Q: What does BEEF-vdW give for BaZn2 (space group C2/c)?
A: The density of states within about 0.4 eV of the Fermi level is 0.781 states/eV per atom.

Task: estimate the HSE06 result for LuAg5F8 (space group I-4).
Answer: calculated band gap 2.48 eV

Task: estimate the r2SCAN with spin–orbit coupling result for conduction electrons in Zn2MoO4(SeO3) (space group P2_1).
Answer: highest power factor over relaxation time (300 K) 8.4 ×10¹⁰ W/(m K² s), highest power factor over relaxation time (600 K) 13 ×10¹⁰ W/(m K² s) and highest power factor over relaxation time (900 K) 13 ×10¹⁰ W/(m K² s)

Q: What does r2SCAN give for Fe3Ni6Ir (space group P2_1/m)?
A: The magnetic moment is 1.41 μB/atom.

Q: What does SCAN give for a neutral Mo-on-Zr antisite in Zr2MoGe6 (space group C222) (36-atom cell)?
A: The density of states within about 0.4 eV of the Fermi level is 0.337 states/eV per atom.

Task: estimate the r2SCAN+rVV10 result for K2PuS3 (space group C2/m).
Answer: effective density of valence states at 300 K 1.3e+20 per cm³, distance to the next valence band of its spin 0.01 eV and distance to the valence top of the other spin 0.73 eV

Task: estimate the r2SCAN result for Rh5IrPd2 (space group I4/mmm).
Answer: calculated band gap with spin-orbit coupling 0.00 eV

Q: What does r2SCAN+rVV10 shifted to the HSE06 gap give for C24H16Cl4I2N4O4Ru2 (space group P-1)?
A: The refractive index at 589 nm (at 39° from c) is 1.77, the refractive index at 589 nm (at 30° from a) is 2.09 and the refractive index at 589 nm (nearly perpendicular to the ac plane) is 2.26.